First-principles data

Cl₆CuInNa in C2 / HSE06 / maximum absolute local magnetic moment on Cu (atomic-sphere integration) 0.69 μB